[r²SCAN with spin–orbit coupling] SrLu2O4 (Pnma, orthorhombic), hole carriers: thermopower S with 1e+18 carriers/cm³ at 300 K = 651 μV K⁻¹, thermopower S with 1e+19 carriers/cm³ at 300 K = 454 μV K⁻¹, thermopower S with 1e+20 carriers/cm³ at 300 K = 265 μV K⁻¹, thermopower S with 1e+21 carriers/cm³ at 300 K = 102 μV K⁻¹
[HSE06 with spin–orbit coupling] PbO2 (C2/m, monoclinic), n-type carriers: thermopower S with 1e+18 carriers/cm³ at 300 K = -281 μV K⁻¹, thermopower S with 1e+19 carriers/cm³ at 300 K = -112 μV K⁻¹, thermopower S with 1e+20 carriers/cm³ at 300 K = -29 μV K⁻¹
[HSE06 with spin–orbit coupling] AuAlTe (C2/m, monoclinic), hole carriers: thermopower S with 1e+18 carriers/cm³ at 300 K = -9 μV K⁻¹, thermopower S with 1e+19 carriers/cm³ at 300 K = -8 μV K⁻¹, thermopower S with 1e+20 carriers/cm³ at 300 K = -4 μV K⁻¹, thermopower S with 1e+21 carriers/cm³ at 300 K = 19 μV K⁻¹
[HSE06 with spin–orbit coupling] stillwellite-type BaBPO5, n-type carriers: thermopower S with 1e+18 carriers/cm³ at 300 K = -400 μV K⁻¹, thermopower S with 1e+19 carriers/cm³ at 300 K = -210 μV K⁻¹, thermopower S with 1e+20 carriers/cm³ at 300 K = -67 μV K⁻¹
[r²SCAN with spin–orbit coupling] BaTiGeO5 (C2/c, monoclinic), hole carriers: thermopower S with 1e+18 carriers/cm³ at 300 K = 772 μV K⁻¹, thermopower S with 1e+19 carriers/cm³ at 300 K = 574 μV K⁻¹, thermopower S with 1e+20 carriers/cm³ at 300 K = 376 μV K⁻¹, thermopower S with 1e+21 carriers/cm³ at 300 K = 184 μV K⁻¹
[r²SCAN with spin–orbit coupling] α-HgI2, n-type carriers: thermopower S with 1e+18 carriers/cm³ at 300 K = -295 μV K⁻¹, thermopower S with 1e+19 carriers/cm³ at 300 K = -123 μV K⁻¹, thermopower S with 1e+20 carriers/cm³ at 300 K = -34 μV K⁻¹
[r²SCAN with spin–orbit coupling] Bi2Mg4O9 (P-3c1, trigonal), n-type carriers: thermopower S with 1e+18 carriers/cm³ at 300 K = -353 μV K⁻¹, thermopower S with 1e+19 carriers/cm³ at 300 K = -169 μV K⁻¹
[r²SCAN with spin–orbit coupling] vacancy-ordered double perovskite Rb2PdBr6 (Fm-3m), electrons (remark: The undoped crystal's own electrons and holes change the coefficient by 10 μV/K or more up to 10¹⁸ per cm³ at 600 K and up to 10¹⁹ at 900 K, and the second set's often at heavier doping and lower temperature too. Those values hang on the gap, and on giving electrons and holes the same relaxation time. r2SCAN usually makes a gap too narrow. HSE06 gives these bands a gap of 1.22 eV): thermopower S with 1e+18 carriers/cm³ at 300 K = -484 μV K⁻¹, thermopower S with 1e+19 carriers/cm³ at 300 K = -289 μV K⁻¹, thermopower S with 1e+20 carriers/cm³ at 300 K = -118 μV K⁻¹, thermopower S with 1e+21 carriers/cm³ at 300 K = -30 μV K⁻¹
[HSE06 with spin–orbit coupling] AgSnSeF (P4/nmm, tetragonal), n-type carriers: thermopower S with 1e+18 carriers/cm³ at 300 K = -576 μV K⁻¹, thermopower S with 1e+19 carriers/cm³ at 300 K = -380 μV K⁻¹, thermopower S with 1e+20 carriers/cm³ at 300 K = -197 μV K⁻¹, thermopower S with 1e+21 carriers/cm³ at 300 K = -64 μV K⁻¹
[r²SCAN with spin–orbit coupling] Ag2MgGeTe4 (I-42m, tetragonal), n-type carriers (remark: The undoped crystal's own electrons and holes change the coefficient by 10 μV/K or more up to 10¹⁹ per cm³ at 600 K and up to 10²⁰ at 900 K, and the second set's often at heavier doping and lower temperature too. Those values hang on the gap, and on giving electrons and holes the same relaxation time. r2SCAN usually makes a gap too narrow. HSE06 gives these bands a gap of 0.60 eV): thermopower S with 1e+18 carriers/cm³ at 300 K = -223 μV K⁻¹, thermopower S with 1e+19 carriers/cm³ at 300 K = -146 μV K⁻¹, thermopower S with 1e+20 carriers/cm³ at 300 K = -84 μV K⁻¹, thermopower S with 1e+21 carriers/cm³ at 300 K = -32 μV K⁻¹
[r²SCAN with spin–orbit coupling] HfP2S6 (Fdd2, orthorhombic), n-type carriers: thermopower S with 1e+18 carriers/cm³ at 300 K = -627 μV K⁻¹, thermopower S with 1e+19 carriers/cm³ at 300 K = -430 μV K⁻¹, thermopower S with 1e+20 carriers/cm³ at 300 K = -238 μV K⁻¹, thermopower S with 1e+21 carriers/cm³ at 300 K = -79 μV K⁻¹
[r²SCAN with spin–orbit coupling] MgZrN2 (Pnma, orthorhombic), hole carriers: thermopower S with 1e+18 carriers/cm³ at 300 K = 450 μV K⁻¹, thermopower S with 1e+19 carriers/cm³ at 300 K = 257 μV K⁻¹, thermopower S with 1e+20 carriers/cm³ at 300 K = 96 μV K⁻¹, thermopower S with 1e+21 carriers/cm³ at 300 K = 30 μV K⁻¹
[HSE06 with spin–orbit coupling] Cu2B2Se3S (C2), holes: thermopower S with 1e+18 carriers/cm³ at 300 K = 420 μV K⁻¹, thermopower S with 1e+19 carriers/cm³ at 300 K = 230 μV K⁻¹, thermopower S with 1e+20 carriers/cm³ at 300 K = 87 μV K⁻¹, thermopower S with 1e+21 carriers/cm³ at 300 K = 50 μV K⁻¹
[r²SCAN with spin–orbit coupling] Ca2HfO4 (Pbam), holes: thermopower S with 1e+18 carriers/cm³ at 300 K = 670 μV K⁻¹, thermopower S with 1e+19 carriers/cm³ at 300 K = 472 μV K⁻¹, thermopower S with 1e+20 carriers/cm³ at 300 K = 280 μV K⁻¹, thermopower S with 1e+21 carriers/cm³ at 300 K = 114 μV K⁻¹
[r²SCAN with spin–orbit coupling] BaGa4O7 (Pmn21, orthorhombic), hole carriers: thermopower S with 1e+18 carriers/cm³ at 300 K = 697 μV K⁻¹, thermopower S with 1e+19 carriers/cm³ at 300 K = 498 μV K⁻¹, thermopower S with 1e+20 carriers/cm³ at 300 K = 302 μV K⁻¹, thermopower S with 1e+21 carriers/cm³ at 300 K = 117 μV K⁻¹
[HSE06 with spin–orbit coupling] C4H8Cl2GeO2 (C2/c, monoclinic), n-type carriers: thermopower S with 1e+18 carriers/cm³ at 300 K = -622 μV K⁻¹, thermopower S with 1e+19 carriers/cm³ at 300 K = -424 μV K⁻¹, thermopower S with 1e+20 carriers/cm³ at 300 K = -232 μV K⁻¹, thermopower S with 1e+21 carriers/cm³ at 300 K = -78 μV K⁻¹
[r²SCAN with spin–orbit coupling] Ca3SiO5 (P63mc, hexagonal), hole carriers: thermopower S with 1e+18 carriers/cm³ at 300 K = 703 μV K⁻¹, thermopower S with 1e+19 carriers/cm³ at 300 K = 505 μV K⁻¹, thermopower S with 1e+20 carriers/cm³ at 300 K = 304 μV K⁻¹, thermopower S with 1e+21 carriers/cm³ at 300 K = 91 μV K⁻¹
[r²SCAN with spin–orbit coupling] Cu2CdGeTeSe3 (Cm, monoclinic), hole carriers (remark: The undoped crystal's own electrons and holes change the coefficient by 10 μV/K or more up to 10¹⁸ per cm³ at 300 K, up to 10¹⁹ at 600 K and up to 10²⁰ at 900 K, and the second set's often at heavier doping and lower temperature too. Those values, of which some even have their sign reversed, hang on the gap, and on giving electrons and holes the same relaxation time. r2SCAN usually makes a gap too narrow. HSE06 gives these bands a gap of 0.72 eV): thermopower S with 1e+18 carriers/cm³ at 300 K = 191 μV K⁻¹, thermopower S with 1e+19 carriers/cm³ at 300 K = 253 μV K⁻¹, thermopower S with 1e+20 carriers/cm³ at 300 K = 125 μV K⁻¹, thermopower S with 1e+21 carriers/cm³ at 300 K = 57 μV K⁻¹
[r²SCAN with spin–orbit coupling] ordered Ga1.5Al0.5O3 (P-1, triclinic), hole carriers: thermopower S with 1e+18 carriers/cm³ at 300 K = 738 μV K⁻¹, thermopower S with 1e+19 carriers/cm³ at 300 K = 540 μV K⁻¹, thermopower S with 1e+20 carriers/cm³ at 300 K = 344 μV K⁻¹, thermopower S with 1e+21 carriers/cm³ at 300 K = 159 μV K⁻¹
[r²SCAN with spin–orbit coupling] Be2GeSiAs4 (I-4), holes (remark: The undoped crystal's own electrons and holes change the coefficient by 10 μV/K or more up to 10¹⁸ per cm³ at 900 K, and the second set's often at heavier doping and lower temperature too. Those values hang on the gap, and on giving electrons and holes the same relaxation time. r2SCAN usually makes a gap too narrow. HSE06 gives these bands a gap of 1.15 eV): thermopower S with 1e+18 carriers/cm³ at 300 K = 436 μV K⁻¹, thermopower S with 1e+19 carriers/cm³ at 300 K = 249 μV K⁻¹, thermopower S with 1e+20 carriers/cm³ at 300 K = 105 μV K⁻¹, thermopower S with 1e+21 carriers/cm³ at 300 K = 37 μV K⁻¹
[HSE06 with spin–orbit coupling] BiSb3Te6 (R3m, rhombohedral), hole carriers: thermopower S with 1e+18 carriers/cm³ at 300 K = 300 μV K⁻¹, thermopower S with 1e+19 carriers/cm³ at 300 K = 253 μV K⁻¹, thermopower S with 1e+20 carriers/cm³ at 300 K = 101 μV K⁻¹
[r²SCAN with spin–orbit coupling] ScTiSbO6 (P-31c, trigonal), n-type carriers: thermopower S with 1e+18 carriers/cm³ at 300 K = -664 μV K⁻¹, thermopower S with 1e+19 carriers/cm³ at 300 K = -466 μV K⁻¹, thermopower S with 1e+20 carriers/cm³ at 300 K = -274 μV K⁻¹, thermopower S with 1e+21 carriers/cm³ at 300 K = -121 μV K⁻¹
[r²SCAN with spin–orbit coupling] SiSeS (P21/c, monoclinic), hole carriers: thermopower S with 1e+18 carriers/cm³ at 300 K = 752 μV K⁻¹, thermopower S with 1e+19 carriers/cm³ at 300 K = 554 μV K⁻¹, thermopower S with 1e+20 carriers/cm³ at 300 K = 356 μV K⁻¹, thermopower S with 1e+21 carriers/cm³ at 300 K = 162 μV K⁻¹
[r²SCAN with spin–orbit coupling] Ca3SnTe4 (P4/mmm, tetragonal), n-type carriers (remark: The undoped crystal's own electrons and holes change the coefficient by 10 μV/K or more up to 10¹⁸ per cm³ at 900 K, and the second set's often at heavier doping and lower temperature too. Those values hang on the gap, and on giving electrons and holes the same relaxation time. r2SCAN usually makes a gap too narrow. HSE06 gives these bands a gap of 0.86 eV): thermopower S with 1e+18 carriers/cm³ at 300 K = -388 μV K⁻¹, thermopower S with 1e+19 carriers/cm³ at 300 K = -199 μV K⁻¹, thermopower S with 1e+20 carriers/cm³ at 300 K = -76 μV K⁻¹, thermopower S with 1e+21 carriers/cm³ at 300 K = -26 μV K⁻¹
[HSE06 with spin–orbit coupling] BaCu2SnS4 (P3121, trigonal), hole carriers: thermopower S with 1e+18 carriers/cm³ at 300 K = 522 μV K⁻¹, thermopower S with 1e+19 carriers/cm³ at 300 K = 327 μV K⁻¹, thermopower S with 1e+20 carriers/cm³ at 300 K = 146 μV K⁻¹, thermopower S with 1e+21 carriers/cm³ at 300 K = 50 μV K⁻¹
[HSE06 with spin–orbit coupling] BaTiOF4 (Pbcm), holes: thermopower S with 1e+18 carriers/cm³ at 300 K = 702 μV K⁻¹, thermopower S with 1e+19 carriers/cm³ at 300 K = 504 μV K⁻¹, thermopower S with 1e+20 carriers/cm³ at 300 K = 305 μV K⁻¹, thermopower S with 1e+21 carriers/cm³ at 300 K = 106 μV K⁻¹
[r²SCAN with spin–orbit coupling] Bi2Ge2O7 (C2/m, monoclinic), hole carriers: thermopower S with 1e+18 carriers/cm³ at 300 K = 584 μV K⁻¹, thermopower S with 1e+19 carriers/cm³ at 300 K = 386 μV K⁻¹, thermopower S with 1e+20 carriers/cm³ at 300 K = 194 μV K⁻¹, thermopower S with 1e+21 carriers/cm³ at 300 K = 59 μV K⁻¹